{"compound": "Co1 Mo1 Ni2", "space_group": "No. 119", "method": "r²SCAN", "ΔE_hull [meV atom⁻¹]": 71, "atomisation energy per atom [eV atom⁻¹]": 4.88, "density of states at the Fermi energy [per eV per atom]": 0.66, "Sommerfeld constant without mass enhancement [mJ/(mol K²)]": 6.24, "calculated density [g/cc]": 9.73}
{"compound": "In1 Pd3 Pt4", "space_group": "No. 12", "method": "r²SCAN", "ΔE_hull [meV atom⁻¹]": 26, "atomisation energy per atom [eV atom⁻¹]": 4.92, "density of states at the Fermi energy [per eV per atom]": 1.09, "Sommerfeld constant without mass enhancement [mJ/(mol K²)]": 20.48, "calculated density [g/cc]": 16.16, "formation enthalpy with spin-orbit coupling [eV atom⁻¹]": -0.230}
{"compound": "Cu5 La5 Ni2", "space_group": "No. 12", "method": "r²SCAN", "ΔE_hull [meV atom⁻¹]": 46, "atomisation energy per atom [eV atom⁻¹]": 4.20, "density of states at the Fermi energy [per eV per atom]": 0.76, "Sommerfeld constant without mass enhancement [mJ/(mol K²)]": 21.5, "calculated density [g/cc]": 7.00}
{"compound": "Nb1 Ni1 Sb1", "space_group": "No. 62", "method": "r²SCAN", "ΔE_hull [meV atom⁻¹]": 90, "atomisation energy per atom [eV atom⁻¹]": 4.81, "density of states at the Fermi energy [per eV per atom]": 0.12, "Sommerfeld constant without mass enhancement [mJ/(mol K²)]": 0.84, "calculated density [g/cc]": 9.15, "formation enthalpy with spin-orbit coupling [eV atom⁻¹]": -0.268}
{"compound": "B2 Cu5 Rh5", "space_group": "No. 216", "method": "r²SCAN", "ΔE_hull [meV atom⁻¹]": 1, "atomisation energy per atom [eV atom⁻¹]": 5.09, "density of states at the Fermi energy [per eV per atom]": 0.48, "Sommerfeld constant without mass enhancement [mJ/(mol K²)]": 13.6, "calculated density [g/cc]": 10.14}
{"compound": "Ir6 Mn1 V1", "space_group": "No. 187", "method": "r²SCAN", "ΔE_hull [meV atom⁻¹]": 29, "atomisation energy per atom [eV atom⁻¹]": 6.71, "density of states at the Fermi energy [per eV per atom]": 0.62, "Sommerfeld constant without mass enhancement [mJ/(mol K²)]": 11.76, "calculated density [g/cc]": 18.89, "formation enthalpy with spin-orbit coupling [eV atom⁻¹]": -0.375}
{"compound": "Ga3 Mo2 Zn9", "space_group": "No. 164", "method": "r²SCAN", "ΔE_hull [meV atom⁻¹]": 0.0, "atomisation energy per atom [eV atom⁻¹]": 2.48, "density of states at the Fermi energy [per eV per atom]": 0.24, "Sommerfeld constant without mass enhancement [mJ/(mol K²)]": 8.0, "calculated density [g/cc]": 7.43}
{"compound": "Au1 In1 Pd3", "space_group": "No. 63", "method": "r²SCAN", "ΔE_hull [meV atom⁻¹]": 88, "atomisation energy per atom [eV atom⁻¹]": 3.96, "density of states at the Fermi energy [per eV per atom]": 0.41, "Sommerfeld constant without mass enhancement [mJ/(mol K²)]": 4.80, "calculated density [g/cc]": 12.51, "formation enthalpy with spin-orbit coupling [eV atom⁻¹]": -0.334}
{"compound": "Fe2 Zr3", "space_group": "No. 123", "method": "r²SCAN", "ΔE_hull [meV atom⁻¹]": 112, "atomisation energy per atom [eV atom⁻¹]": 5.29, "density of states at the Fermi energy [per eV per atom]": 0.78, "Sommerfeld constant without mass enhancement [mJ/(mol K²)]": 9.25, "calculated density [g/cc]": 7.26}
{"compound": "As1 Hf1 Nb2", "space_group": "No. 63", "method": "r²SCAN", "ΔE_hull [meV atom⁻¹]": 42, "atomisation energy per atom [eV atom⁻¹]": 6.15, "density of states at the Fermi energy [per eV per atom]": 0.43, "Sommerfeld constant without mass enhancement [mJ/(mol K²)]": 4.08, "calculated density [g/cc]": 9.94, "formation enthalpy with spin-orbit coupling [eV atom⁻¹]": -0.626}
{"compound": "EuMg2Cu9", "space_group": "P63/mmc", "method": "r²SCAN", "ΔE_hull [meV atom⁻¹]": 0.0, "atomisation energy per atom [eV atom⁻¹]": 3.51, "density of states at the Fermi energy [per eV per atom]": 0.43, "Sommerfeld constant without mass enhancement [mJ/(mol K²)]": 12.1, "calculated density [g/cc]": 7.36}
{"compound": "Ca2 Ga3 Mn1 Pt4", "space_group": "No. 115", "method": "r²SCAN", "ΔE_hull [meV atom⁻¹]": 9, "atomisation energy per atom [eV atom⁻¹]": 4.78, "density of states at the Fermi energy [per eV per atom]": 0.34, "Sommerfeld constant without mass enhancement [mJ/(mol K²)]": 8.0, "calculated density [g/cc]": 10.03, "formation enthalpy with spin-orbit coupling [eV atom⁻¹]": -0.894}